DFT results

Q: What does PET-MAD-S 1.6 (machine-learned potential) give for rhombohedral BiTlSeTe (R3m, rhombohedral)?
A: The cell volume V (hexagonal axes) is 395.9 Å³ and the number of formula units Z is 3.

Task: estimate the GGA-PBEsol result for orthorhombic Sn2CuAg (Pmm2, orthorhombic).
Answer: cell volume V 83.34 Å³ and number of formula units Z 1

Q: What does r2SCAN+rVV10 give for tetragonal TcCl4 (I4/mmm, tetragonal)?
A: The cell volume V is 234.7 Å³ and the number of formula units Z is 2.

Q: What does GGA-PBEsol give for monoclinic BiSb (P2/m, monoclinic)?
A: The cell volume V (12 atoms) is 389.6 Å³.